r²SCAN run on Ca₂Ge₂O₆(O₂) in P1̄ finished: magnetic moment = 0.00 μB per formula unit
r2SCAN+rVV10 run on TlCr₂SbO₆ in R3̄ finished: magnetic moment = 0.00 μB per formula unit